Computed values

At the HSE06 + spin-orbit coupling level, n-type conduction in 1T-hafnium disulphide shows a Seebeck coefficient S at T = 300 K and doping concentration 1e+18 cm⁻³ of -605 μV K⁻¹, a Seebeck coefficient S at T = 300 K and doping concentration 1e+19 cm⁻³ of -408 μV K⁻¹, a Seebeck coefficient S at T = 300 K and doping concentration 1e+20 cm⁻³ of -220 μV K⁻¹ and a Seebeck coefficient S at T = 300 K and doping concentration 1e+21 cm⁻³ of -84 μV K⁻¹.
According to HSE06 + spin-orbit coupling, n-type conduction in silver copper sulfide [Cmcm] has a Seebeck coefficient S at T = 300 K and doping concentration 1e+18 cm⁻³ of -458 μV K⁻¹, a Seebeck coefficient S at T = 300 K and doping concentration 1e+19 cm⁻³ of -263 μV K⁻¹, a Seebeck coefficient S at T = 300 K and doping concentration 1e+20 cm⁻³ of -114 μV K⁻¹ and a Seebeck coefficient S at T = 300 K and doping concentration 1e+21 cm⁻³ of -54 μV K⁻¹.
At the HSE06 + spin-orbit coupling level, valence-band holes in arsenolamprite (arsenic) shows a Seebeck coefficient S at T = 300 K and doping concentration 1e+18 cm⁻³ of 371 μV K⁻¹, a Seebeck coefficient S at T = 300 K and doping concentration 1e+19 cm⁻³ of 186 μV K⁻¹ and a Seebeck coefficient S at T = 300 K and doping concentration 1e+20 cm⁻³ of 58 μV K⁻¹.
According to r²SCAN + spin-orbit coupling, holes in Ba2ZrGeO6 [Fm-3m] has a Seebeck coefficient S at T = 300 K and doping concentration 1e+18 cm⁻³ of 743 μV K⁻¹, a Seebeck coefficient S at T = 300 K and doping concentration 1e+19 cm⁻³ of 545 μV K⁻¹, a Seebeck coefficient S at T = 300 K and doping concentration 1e+20 cm⁻³ of 349 μV K⁻¹ and a Seebeck coefficient S at T = 300 K and doping concentration 1e+21 cm⁻³ of 164 μV K⁻¹.